Simulation summary

According to r2SCAN, the Y–P complex (Y_Hf–P_Si) in HfSiO4 (space group I41/amd, tetragonal) has a ΔE relative to the closest pair (lowest found, q = 0, d = 4.65 Å) of 0.24 eV.

At the r2SCAN level, F on O's site next to a vacancy of Hf in HfO2 (space group Pca21) (remark: F_O–v_Hf can rearrange into a lower defect) shows a ΔE relative to the closest pair (lowest found, q = -3, d = 3.26 Å) of 1.07 eV, a ΔE relative to the closest pair (lowest found, q = -3, d = 3.52 Å) of 0.99 eV, a ΔE relative to the closest pair (lowest found, q = -3, d = 4.02 Å) of 1.06 eV, a ΔE relative to the closest pair (lowest found, q = -3, d = 4.34 Å) of 0.91 eV, a ΔE relative to the closest pair (lowest found, q = -3, d = 4.46 Å) of 0.93 eV and a ΔE relative to the closest pair (lowest found, q = -3, d = 4.75 Å) of 0.99 eV.

According to r2SCAN, the In–C complex (In_Ga–C_Ga) in wurtzite GaN (space group P63mc, hexagonal) has a ΔE relative to the closest pair (lowest found, q = +1, d = 4.5 Å) of 0.22 eV.

At the r2SCAN level, F on O's site next to Si on Ga's site in β-Ga2O3 (space group C2/m) shows a ΔE relative to the closest pair (lowest found, q = +2, d = 3.3 Å) of -0.47 eV, a ΔE relative to the closest pair (lowest found, q = +2, d = 3.55 Å) of -0.39 eV, a ΔE relative to the closest pair (lowest found, q = +2, d = 4.29 Å) of -0.30 eV and a ΔE relative to the closest pair (lowest found, q = +2, d = 4.49 Å) of -0.42 eV.

According to r2SCAN, C on Si's site next to Mg on Si's site in beta-Si3N4 (space group P63/m) has a ΔE relative to the closest pair (lowest found, q = -2, d = 3.89 Å) of 0.64 eV.

At the r2SCAN level, Ca on Al's site next to Y on Al's site in wurtzite AlN (space group P63mc) shows a ΔE relative to the closest pair (lowest found, q = -1, d = 4.37 Å) of -0.16 eV.